Calculated properties

Q: What does r2SCAN meta-GGA give for Y<sub>2</sub>Rh<sub>5</sub>Zn<sub>2</sub> (space group R-3m)?
A: The net magnetic moment is 0.00 μB/formula unit.

Task: estimate the r²SCAN+U result for CoPdP<sub>2</sub>O<sub>7</sub> (space group C2).
Answer: net moment 0.00 μB/formula unit